Computed values

CaPtTeO6 (space group P-31c) / DFT-r2SCAN / r²SCAN energy gap without spin-orbit interaction 2.83 eV
SrOsO5 (space group Cc) / DFT-r2SCAN / r²SCAN energy gap without spin-orbit interaction 1.83 eV
NaCa2ScBr8 (space group P2/m) / DFT-r2SCAN / r²SCAN energy gap without spin-orbit interaction 3.38 eV
K2Y2TiS6 (space group C2/m) / DFT-r2SCAN / r²SCAN energy gap without spin-orbit interaction 1.52 eV
SrAgSBr (space group R-3m) / DFT-r2SCAN / r²SCAN energy gap without spin-orbit interaction 2.11 eV
KNbOBr2Cl2 (space group C2) / DFT-r2SCAN / r²SCAN energy gap without spin-orbit interaction 2.22 eV
K2CeAs2O6 (space group P-3m1) / DFT-r2SCAN / r²SCAN energy gap without spin-orbit interaction 1.73 eV
KAg2BiCl6 (space group R3) / DFT-r2SCAN / r²SCAN energy gap without spin-orbit interaction 3.04 eV
C3H16F7N (space group P63) / DFT-r2SCAN / r²SCAN energy gap without spin-orbit interaction 8.24 eV
CsLi2I3 (space group P-4m2) / DFT-r2SCAN / r²SCAN energy gap without spin-orbit interaction 4.75 eV
Na2CdSnBr6 (space group R3) / DFT-r2SCAN / r²SCAN energy gap without spin-orbit interaction 2.60 eV
LiAsO2 (space group P21/c) / DFT-r2SCAN / r²SCAN energy gap without spin-orbit interaction 4.17 eV
Rb2NaCoH6 (space group Fm-3m) / DFT-r2SCAN / r²SCAN energy gap without spin-orbit interaction 1.88 eV
In4Sb2S9 (space group P-3c1) / DFT-r2SCAN / r²SCAN energy gap without spin-orbit interaction 1.14 eV
C6Br2F4 (space group P21/c) / DFT-r2SCAN / r²SCAN energy gap without spin-orbit interaction 3.42 eV
Hf2TiS6 (space group C2/m) / DFT-r2SCAN / r²SCAN energy gap without spin-orbit interaction 0.72 eV